We ran optB86b-vdW on Nb2TaN3 (space group P4/mmm) and found that its volume of the conventional unit cell is 77.09 Å³, its number of atoms in the cell is 6 and its volume per atom is 12.85 Å³. We ran LDA on TiSi2C3 (space group P3m1) and found that its volume of the conventional unit cell is 65.79 Å³ and its number of atoms in the cell is 6. We ran MACE-MPA-0 (machine-learned potential) on MoTiGe (space group I4/mmm) and found that its volume of the conventional unit cell (Z = 4) is 190.3 Å³. We ran HSE06+D3(BJ) on VW3S6Te2 (space group Imm2) and found that its volume of the conventional unit cell is 433.1 Å³ and its number of formula units Z is 2. We ran r2SCAN on BaW2O12P2 (space group P21/c) and found that its volume of the conventional unit cell is 461.4 Å³ and its number of formula units Z is 2. When ZnYMgGe2 (space group P3m1) is calculated with MACE-MPA-0 (machine-learned potential), the volume of the conventional unit cell (5 atoms) is 110.8 Å³ and the volume per atom is 22.17 Å³. We ran PET-MAD-S 1.6+D3(BJ) (machine-learned potential) on Sc5Y2N7 (space group C2/m) and found that its volume of the conventional unit cell is 339.1 Å³ and its number of formula units Z is 2. When NiFeSi4 (space group P4/mmm) is calculated with LAK, the volume of the conventional unit cell (6 atoms) is 77.96 Å³. We ran PBE on AlPrSi (space group I41md) and found that its volume of the conventional unit cell (12 atoms) is 265.3 Å³. When Na5BrI4 (space group I4/mmm) is calculated with PET-MAD-S 1.6 (machine-learned potential), the volume of the conventional unit cell is 637.5 Å³ and the number of formula units Z is 2. We ran r2SCAN+SOC on ZrTa5 (space group Cmmm) and found that its volume of the conventional unit cell (12 atoms) is 225.3 Å³. We ran r2SCAN+U+rVV10 on MnNa3K3Br8 (space group R-3m) and found that its volume of the conventional unit cell (hexagonal axes, Z = 3) is 1397 Å³ and its volume per atom is 31.04 Å³. When InAg2Au3 (space group P2/m) is calculated with r2SCAN, the volume of the conventional unit cell is 217.5 Å³ and the number of formula units Z is 2. We ran PBE on ZnPbS2 (space group R-3m) and found that its volume of the conventional unit cell (hexagonal axes, Z = 3) is 256.3 Å³. We ran r2SCAN0 on L21 SnMnCo2 and found that its volume of the conventional unit cell is 241.8 Å³, its number of formula units Z is 4 and its volume per atom is 15.11 Å³. When In6PSb5 (space group P3m1) is calculated with PET-MAD-S 1.6 (machine-learned potential), the volume of the conventional unit cell is 400.2 Å³ and the number of atoms in the cell is 12. We ran r2SCAN on VY2SbO8 (space group I-4m2) and found that its volume of the conventional unit cell is 336.1 Å³ and its number of formula units Z is 2. We ran PET-OMat-S (machine-learned potential) on Cr4WZr (space group Pmma) and found that its volume of the conventional unit cell (12 atoms) is 168.5 Å³. We ran r2SCAN on PbSi4C5 (space group P3m1) and found that its volume of the conventional unit cell is 117.4 Å³, its number of atoms in the cell is 10 and its volume per atom is 11.74 Å³. We ran HSE06 on RuLaSr2O6 (space group P-1) (remark: not the ground state) and found that its volume of the conventional unit cell (10 atoms) is 146.2 Å³. We ran PET-OMAD-S (machine-learned potential) on SnAg3 (space group P-6m2) and found that its volume of the conventional unit cell (4 atoms) is 75.11 Å³ and its volume per atom is 18.78 Å³. We ran PBE on orthorhombic Ag2SO4 (space group Fddd) and found that its volume of the conventional unit cell is 825.4 Å³ and its number of atoms in the cell is 56. When Nb3Y2C4 (space group C2/m) is calculated with r2SCAN, the volume of the conventional unit cell (Z = 2) is 255.1 Å³. When Ag2RuSc3 (space group P4/mmm) is calculated with vdW-DF2, the volume of the conventional unit cell (6 atoms) is 121.1 Å³. We ran LDA on SnMgLi2Se4 (space group I-4) and found that its volume of the conventional unit cell (Z = 2) is 391.2 Å³. We ran PET-MAD-S 1.6 (machine-learned potential) on BiNa6K6P3 (space group Cm) and found that its volume of the conventional unit cell is 985.1 Å³ and its number of atoms in the cell is 32. When MgZn4O5 (space group P3m1) is calculated with PBEsol, the volume of the conventional unit cell (20 atoms) is 237.2 Å³ and the volume per atom is 11.86 Å³. We ran r2SCAN on OsCrRbO6 (space group P312) and found that its volume of the conventional unit cell (Z = 1) is 140.9 Å³ and its volume per atom is 15.66 Å³. We ran r2SCAN on AlLi2Ca (space group P63/mmc) and found that its volume of the conventional unit cell (8 atoms) is 182.3 Å³. When PdMnKF5 (space group Imma) is calculated with PBE+U, the volume of the conventional unit cell is 526.4 Å³, the number of formula units Z is 4 and the volume per atom is 16.45 Å³. We ran revTPSS on Zn2AgPt (space group Fm-3m) and found that its volume of the conventional unit cell (Z = 4) is 229.1 Å³ and its volume per atom is 14.32 Å³. We ran PBEsol on InMgRbTe2 (space group Cmme) and found that its volume of the conventional unit cell is 787.5 Å³, its number of formula units Z is 4 and its volume per atom is 39.38 Å³.